Ag2SO4 [I-42m], holes; r2SCAN+SOC; Seebeck coefficient at 600 K and a carrier concentration of 1e+18 cm⁻³: 607 μV K⁻¹; Seebeck coefficient at 600 K and a carrier concentration of 1e+19 cm⁻³: 409 μV K⁻¹; Seebeck coefficient at 600 K and a carrier concentration of 1e+20 cm⁻³: 219 μV K⁻¹; Seebeck coefficient at 600 K and a carrier concentration of 1e+21 cm⁻³: 75 μV K⁻¹